Calculated properties

Formula & Space group & Theory & Free-carrier plasma frequency [eV] & RMS Fermi velocity [×10⁵ m/s] & Interconnect figure of merit ρλ [×10⁻¹⁶ Ω m²] & Minimum unscreened plasma frequency [eV] & ω$_p$,max [eV] & ρλ product along the best axis [×10⁻¹⁶ Ω m²] \\
\hline
Cr2 F12 K1 & P-1, no. 2 & r2SCAN+U+rVV10 & 0.49 & 0.44 & 95.8 & 0.14 & 0.76 & 41.4 \\
In1 Sb2 Te4 & Cmcm, no. 63 & r2SCAN+rVV10 & 2.70 & 4.94 & 36.1 & 1.80 & 3.47 & 24.6 \\
Cu4 Pd3 Pt1 & P4/mmm, no. 123 & DFT (r2SCAN) & 6.26 & 6.25 & 8.85 & 5.58 & 6.57 & 7.61 \\
ScNb5C3 & C2/m & DFT (r2SCAN) & 2.82 & 3.31 & 22.3 & 2.17 & 3.11 & 18.7 \\